Computed values

At the r²SCAN+rVV10 level, a neutral Ga vacancy defect (Vac_Ga) in chalcopyrite-ordered In0.5Ga0.5As (Ga-rich) shows a defect formation energy of 3.58 eV.

At the DFT-r2SCAN level, a neutral Ca vacancy defect (Vac_Ca) in As1 Ca1 Rh1 (Pnma) (Ca-rich) shows a defect formation energy of 2.76 eV.

According to DFT-r2SCAN, neutral antisite Cu on the Al sublattice (Cu_Al) (8-fold site) in Al3 Cu2 Sr1 (Cmcm) (24-atom cell, from the pure elements) has a defect formation energy of 0.52 eV.

At the DFT-r2SCAN level, a neutral Ga vacancy defect (Vac_Ga) (site 4 of 6) in Ga6 P1 Sb5 (P3m1) (36-atom cell, from the pure elements) (remark: doubtful) shows a defect formation energy of 2.24 eV.

According to DFT-HSE06, a neutral C vacancy defect (Vac_C) in C1 Si4 (C2) (40-atom cell, Si-rich) (remark: doubtful: it includes the strain energy of another functional's geometry) has a defect formation energy of 2.76 eV.

At the DFT-r2SCAN level, a neutral Ga vacancy in Ca5MgGa2 (Fmmm) (32-atom cell, from the pure elements) shows a defect formation energy of 1.39 eV.

At the DFT-r2SCAN level, a neutral O vacancy defect (Vac_O) in Mg1 O3 Zn2 (Cc) (site 4a at 0.37 0.08 0.13, O-rich) shows a defect formation energy of 4.57 eV.

At the DFT-r2SCAN level, a neutral Sb vacancy in Sc6ZnSb2 (P-62m) (27-atom cell, from the pure elements) shows a defect formation energy of 4.12 eV.

At the DFT-r2SCAN level, a neutral Sn vacancy defect (Vac_Sn) in Pt2 Sn1 Y1 (P6_3/mmc) (Sn-rich) shows a defect formation energy of 2.70 eV.

At the DFT-HSE06 level, a neutral Se vacancy defect (Vac_Se) in Cu1 Ga1 Se4 Sn1 (I-4) (35-atom cell, from the pure elements) (remark: doubtful: it includes the strain energy of another functional's geometry) shows a defect formation energy of 1.87 eV.

At the DFT-r2SCAN level, a neutral Ag vacancy defect (Vac_Ag) in Ag2 Cr2 Pd1 S6 (C2/m) (Ag-rich) shows a defect formation energy of 0.84 eV.

According to BEEF-vdW, neutral antisite Ge on the Pt sublattice (Ge_Pt) (next to 3 Ge, 5 Pt and 2 Si) in ordered Pt3Ge1.5Si0.5 (C2/m) (30-atom cell, from the pure elements) (remark: doubtful: it includes the strain energy of another functional's geometry) has a defect formation energy of 1.76 eV.